Simulation summary

tetragonal InAl2N3 (space group I-4m2, No. 119) by optB88-vdW → average volume per atom 12 Å³/atom
rhombohedral LaYGeI2 (space group R3m, No. 160), two-dimensional crystal, 2 layers by PBE+D3(BJ) → energy of cleavage 0.2 J/m2
trigonal CaMg2As2 (space group P-3m1, No. 164), at 1 GPa by DFT (PBEsol) → minimum optical phonon frequency ω_min at the Γ point (imaginary modes negative) 113.2 1/cm, ⟨ε_∞⟩ 9.139, lattice thermal conductivity at 300 K, averaged over x, y and z 6.428 W m-1 K-1, κ_L (⊥ c, 300 K) 6.646 W m-1 K-1, c-axis lattice thermal conductivity at 300 K 5.992 W m-1 K-1, directionally averaged lattice thermal conductivity at 300 K without isotope scattering 6.502 W m-1 K-1
C15 HfCo2 (space group Fd-3m), spins alternating (001) planes by DFT (PBE) (remark: doubtful) → magnetic moment per atom 0.0 Bohr magnetons per atom
rhombohedral SnSb2Te4 (space group R-3m, No. 166), two-dimensional crystal, 1 layer by rVV10 → energy of cleavage 0.4 J/m2
Sc2Ni3Be (space group P63/mmc) by DFT (r2SCAN) → magnetic moment per atom 0.0 Bohr magnetons per atom
rhombohedral BiSbTe3 (space group R3m, No. 160), two-dimensional crystal, 2 layers by MACE-MPA-0+D3(BJ) (machine-learned potential) → energy of cleavage 0.5 J/m2
cubic GeV2O4 (space group Fd-3m, No. 227) by r2SCAN+U → magnetic moment per atom 0.0 Bohr magnetons per atom